Computed values

Pt3GeSe5 (space group #62) by r2SCAN+rVV10 -> volume of the unit cell (36 atoms) 726.8 Å³
InAl4NAs4 (space group #44) by HSE06 -> volume of the conventional unit cell (Z = 2) 409.7 Å³, volume per atom 20.48 Å³
KAuS3 (space group #15) by HSEsol -> unit-cell volume (20 atoms) 530.2 Å³
Nd2InTl (space group #123) by PBEsol -> conventional cell volume 112.8 Å³, number of atoms in the cell 4, volume per atom 28.19 Å³
Ruddlesden-Popper Sr2TiO4 (space group I4/mmm) by MACE-MPA-0 (a learned potential that was trained on PBE), at its own relaxed structure and not DFT's -> unit cell volume (Z = 2) 196.0 Å³
VMnGa (space group #107) by MACE-MPA-0 (machine-learned potential) -> unit cell volume (6 atoms) 77.76 Å³
MgSnCSe (space group R3m) by rSCAN -> cell volume (hexagonal axes, Z = 3) 261.7 Å³
In2CrN3 (space group #12) by r²SCAN -> volume of the unit cell (12 atoms) 138.4 Å³